At the r2SCAN level, SrZnAl (P63/mmc) shows a conventional cell volume of 155.5 Å³ and a number of formula units Z of 2.
According to HSE06, Ca2Ge3O8 (R-3m) has a conventional cell volume (hexagonal axes) of 454.7 Å³ and a number of atoms in the cell of 39.
According to PBEsol, LaHfN2 (R-3m) has a conventional cell volume (hexagonal axes) of 167.7 Å³ and a number of formula units Z of 3.
According to PET-OMat-S (machine-learned potential), InBAsP (Pmn2_1) has a conventional cell volume of 154.4 Å³ and a number of formula units Z of 2.
At the PBEsol level, TaOsFeZn (Imm2) shows a conventional cell volume (Z = 2) of 109.9 Å³.
According to r2SCAN, Pt2GeSi (P4/nmm) has a conventional cell volume (8 atoms) of 122.1 Å³.
At the r2SCAN level, YMg2Pt (Fm-3m) shows a conventional cell volume of 309.6 Å³, a number of atoms in the cell of 16 and a volume per atom of 19.35 Å³.
At the PBEsol level, WSi2 (Cmcm) shows a conventional cell volume of 163.3 Å³ and a number of atoms in the cell of 12.
At the r²SCAN+D4 level, CdGaBiSe (R3m) shows a conventional cell volume (hexagonal axes) of 360.4 Å³ and a number of formula units Z of 3.
At the r2SCAN level, Ba2CdS2F2 (P4_2/nmc) shows a conventional cell volume (14 atoms) of 326.5 Å³ and a volume per atom of 23.32 Å³.
At the r²SCAN+rVV10 level, ThCu2Sn2 (P4/nmm) shows a conventional cell volume (Z = 2) of 205.1 Å³.
At the r2SCAN level, HfP2O7 (P2_1) shows a conventional cell volume (Z = 2) of 293.0 Å³.